| formula | symmetry | method | Sommerfeld constant [mJ/(mol K²)] |
|---|---|---|---|
| tetragonal CoRu2Au | P4/mmm | PBEsol+DMFT | 28.716 |